{"formula": "AuF₅", "sg": "C2/c", "xc": "r2SCAN+rVV10", "average partial charge on gold by Bader partitioning [e]": 2.15, "average partial charge on fluorine by Bader partitioning [e]": -0.43}